DFT results

1. iron zirconium sulfide FeZr$_{2}$S$_{4}$ (space group Cm), at 300 kelvin: r2SCAN frequency at which the normalised accumulated lattice thermal conductivity for 100 nm crystallites reaches 50% 70 cm-1, frequency at which the normalised accumulated lattice thermal conductivity for 100 nm crystallites reaches 90% 120 cm-1
2. AgZn$_{2}$BO$_{4}$ (space group I$\bar{4}$2m), at 600 kelvin: r2SCAN frequency at which the normalised accumulated lattice thermal conductivity for 100 nm crystallites reaches 50% 72 cm-1, frequency at which the normalised accumulated lattice thermal conductivity for 100 nm crystallites reaches 90% 214 cm-1
3. calcium silver vanadium oxide CaAg$_{2}$V$_{4}$O$_{12}$ (space group P4/nbm), at 300 kelvin: r2SCAN frequency at which the normalised accumulated lattice thermal conductivity for 100 nm crystallites reaches 50% 54 cm-1, frequency at which the normalised accumulated lattice thermal conductivity for 100 nm crystallites reaches 90% 283 cm-1
4. barium silver copper oxide Ba$_{4}$AgCuO$_{6}$ (space group Cmcm), at 300 kelvin: r2SCAN frequency at which the normalised accumulated lattice thermal conductivity for 100 nm crystallites reaches 50% 54 cm-1, frequency at which the normalised accumulated lattice thermal conductivity for 100 nm crystallites reaches 90% 210 cm-1
5. AlMnNd₃S₇ (space group P6₃, #173), for T = 300 K: r2SCAN frequency at which the normalised accumulated lattice thermal conductivity for 100 nm crystallites reaches 50% 41 cm-1, frequency at which the normalised accumulated lattice thermal conductivity for 100 nm crystallites reaches 90% 118 cm-1
6. CsRbCa$_{2}$Bi$_{2}$ intermetallic (space group P4mm), at 300 kelvin: r2SCAN+rVV10 frequency at which the normalised accumulated lattice thermal conductivity for 100 nm crystallites reaches 50% 39 cm-1, frequency at which the normalised accumulated lattice thermal conductivity for 100 nm crystallites reaches 90% 174 cm-1
7. orthorhombic copper(II) niobate, at 300 kelvin: r2SCAN frequency at which the normalised accumulated lattice thermal conductivity for 100 nm crystallites reaches 50% 86 cm-1, frequency at which the normalised accumulated lattice thermal conductivity for 100 nm crystallites reaches 90% 263 cm-1
8. CePtBi (space group F-43m), at 300 K: r2SCAN+rVV10 frequency at which the normalised accumulated lattice thermal conductivity for 100 nm crystallites reaches 50% 51 cm-1, frequency at which the normalised accumulated lattice thermal conductivity for 100 nm crystallites reaches 90% 94 cm-1
9. Y$_{2}$GeO$_{5}$ (yttrium oxyorthogermanate) (space group P2$_{1}$/c), at 300 kelvin: r2SCAN frequency at which the normalised accumulated lattice thermal conductivity for 100 nm crystallites reaches 50% 73 cm-1, frequency at which the normalised accumulated lattice thermal conductivity for 100 nm crystallites reaches 90% 200 cm-1
10. FeGa2S4 (space group I-42m), at 600 K: r2SCAN frequency at which the normalised accumulated lattice thermal conductivity for 100 nm crystallites reaches 50% 65 cm-1, frequency at which the normalised accumulated lattice thermal conductivity for 100 nm crystallites reaches 90% 122 cm-1
11. palladium titanium fluoride PdTiF$_{6}$ (space group R$\bar{3}$), at 600 kelvin: r2SCAN frequency at which the normalised accumulated lattice thermal conductivity for 100 nm crystallites reaches 50% 54 cm-1, frequency at which the normalised accumulated lattice thermal conductivity for 100 nm crystallites reaches 90% 171 cm-1
12. monoclinic copper difluoride, at 300 kelvin: r2SCAN frequency at which the normalised accumulated lattice thermal conductivity for 100 nm crystallites reaches 50% 92 cm-1, frequency at which the normalised accumulated lattice thermal conductivity for 100 nm crystallites reaches 90% 299 cm-1
13. DySCl (space group P2$_{1}$/c), at 600 kelvin: r2SCAN frequency at which the normalised accumulated lattice thermal conductivity for 100 nm crystallites reaches 50% 54 cm-1, frequency at which the normalised accumulated lattice thermal conductivity for 100 nm crystallites reaches 90% 232 cm-1
14. cristobalite-type germanium(IV) oxide (space group P4$_{1}$2$_{1}$2), at 300 kelvin: r2SCAN frequency at which the normalised accumulated lattice thermal conductivity for 100 nm crystallites reaches 50% 77 cm-1, frequency at which the normalised accumulated lattice thermal conductivity for 100 nm crystallites reaches 90% 202 cm-1
15. Cr5Ge3 (space group I4/mcm), at 600 K: r2SCAN frequency at which the normalised accumulated lattice thermal conductivity for 100 nm crystallites reaches 50% 76 cm-1, frequency at which the normalised accumulated lattice thermal conductivity for 100 nm crystallites reaches 90% 205 cm-1
16. orthorhombic Ru$_{2}$Ge$_{3}$, at 300 kelvin: r2SCAN frequency at which the normalised accumulated lattice thermal conductivity for 100 nm crystallites reaches 50% 68 cm-1, frequency at which the normalised accumulated lattice thermal conductivity for 100 nm crystallites reaches 90% 196 cm-1